We ran rev-vdW-DF2 on Al1 Co1 Ir1 Zr1 [No. 216] and found that its net magnetic moment is 0.3 μB/atom.

When ordered Ge0.125Si0.875O2 [No. 71] is calculated with r²SCAN, the net magnetic moment is 0.0 μB/atom.

When SrUF6 [Fm-3m] is calculated with r²SCAN+U, the net magnetic moment is 0.2 μB/atom.

We ran r²SCAN+rVV10 on Bi1 Cu2 S4 Sb1 [No. 8] and found that its net magnetic moment is 0.0 μB/atom.